First-principles data

hybrid DFT (HSE06) gives AgMgS2O8 (space group P21/c, monoclinic) a largest unsigned sphere-projected magnetic moment among silver sites of 0.55 μ_B.
HSE06 with spin–orbit coupling predicts that electron transport in Bi3Sr5F (space group I4/mcm, tetragonal) has a maximum power factor per unit relaxation time (PF/τ) for Seebeck magnitudes ≥ 100 μV/K at 600 K of 18 ×10¹⁰ W/(m K² s).
r2SCAN with HSE06 band edges gives F replacing O (F_O) in Pd5Sr6O15 (space group C2, monoclinic) (4c site (0.14, 0.85, 0.85), in equilibrium with the host's decomposition products) a defect formation energy at the valence band maximum (q = +1) of -0.35 eV, a defect formation energy at the valence band maximum (q = 0) of 0.96 eV and a defect formation energy at the valence band maximum (q = -1) of 2.61 eV.
r2SCAN+U gives OsFeRbO6 (space group P312, trigonal) an average spin moment per Fe atom including induced moments of 5 μ_B.